Within r²SCAN, Cu2S3Si (Imm2, orthorhombic) is found to have a total magnetic moment per atom of 0.00 Bohr magnetons per atom.

Within GGA-PBE, Nb2Rh (I4/mcm, tetragonal) is found to have a total magnetic moment per atom of 0.00 Bohr magnetons per atom.

AgBiCl2Se (Cmcm, orthorhombic) was studied in r2SCAN+D4, where its total magnetic moment per atom equals 0.00 Bohr magnetons per atom.

Within r2SCAN+U+rVV10, Cl8Mn5 (R-3m, rhombohedral) is found to have a total magnetic moment per atom of 0.00 Bohr magnetons per atom.

Hg2K (I41/amd, tetragonal) was studied in r²SCAN, where its total magnetic moment per atom equals 0.00 Bohr magnetons per atom.

HfTa2B4 (Immm) was studied in GGA-PBE, where its total magnetic moment per atom equals 0.00 Bohr magnetons per atom.

antimony (Sb) (P4132, cubic) was studied in GGA-PBE, where its total magnetic moment per atom equals 0.00 Bohr magnetons per atom.

O3Sb2Th2Ti2 (I4/mmm, tetragonal) was studied in r²SCAN (remark: the magnetic order is undecided), where its total magnetic moment per atom equals 0.05 Bohr magnetons per atom.

F7V2 (C2/c, monoclinic) was studied in r2SCAN+U, where its total magnetic moment per atom equals 0.00 Bohr magnetons per atom.

CoO6TiY2 (Fm-3m, cubic) was studied in GGA-PBEsol, where its total magnetic moment per atom equals 0.08 Bohr magnetons per atom.

Within r²SCAN, PbBiPo (P4/nmm) is found to have a total magnetic moment per atom of 0.00 Bohr magnetons per atom.

AlBSc3 (Pm-3m, cubic) was studied in HSE, where its total magnetic moment per atom equals 0.00 Bohr magnetons per atom.

Within GGA-PBE, vanadium aluminum carbide MAX phase (P63/mmc, hexagonal) is found to have a total magnetic moment per atom of 0.00 Bohr magnetons per atom.

Within r²SCAN, D019 ZrNi3 (P63/mmc) is found to have a total magnetic moment per atom of 0.00 Bohr magnetons per atom.

Within r2SCAN+rVV10, Cl9Fe2Na2 (P-1, triclinic) is found to have a total magnetic moment per atom of 0.00 Bohr magnetons per atom.

Within r2SCAN+rVV10, FeLiS3Sc (Cmc21, orthorhombic) is found to have a total magnetic moment per atom of 0.00 Bohr magnetons per atom.

scrutinyite (lead dioxide) was studied in r²SCAN, where its total magnetic moment per atom equals 0.00 Bohr magnetons per atom.

Li4Ni9B6 (C222) was studied in GGA-PBE, where its total magnetic moment per atom equals 0.00 Bohr magnetons per atom.

Within r2SCAN+rVV10, magnesium hexafluorozirconate (MgZrF6) (R-3, rhombohedral) is found to have a total magnetic moment per atom of 0.00 Bohr magnetons per atom.

La4PtZn (Pmn21, orthorhombic) was studied in r²SCAN, where its total magnetic moment per atom equals 0.00 Bohr magnetons per atom.

Ti3PdO (Pm-3m) was studied in r²SCAN, where its total magnetic moment per atom equals 0.22 Bohr magnetons per atom.

Within r2SCANh, AsLi3Se4 (I-42m, tetragonal) is found to have a total magnetic moment per atom of 0.00 Bohr magnetons per atom.

AuF2K (R-3m, rhombohedral) was studied in r²SCAN, where its total magnetic moment per atom equals 0.00 Bohr magnetons per atom.

Within r²SCAN, Ba2CuO4 (I4/mmm) is found to have a total magnetic moment per atom of 0.00 Bohr magnetons per atom.